## KAgHfTe$_{3}$ (space group No. 11)
r²SCAN results
volume: 31 Å³ per atom

## Tl$_{4}$CdPu$_{3}$O$_{12}$ (space group No. 229)
r²SCAN results
volume: 16 Å³ per atom

## MgZn$_{2}$SSe$_{2}$ (space group No. 119)
r²SCAN results
volume: 23 Å³ per atom

## TiRh$_{2}$Zn (space group No. 225)
PET-OMAD-S (machine-learned potential) results
volume: 14 Å³ per atom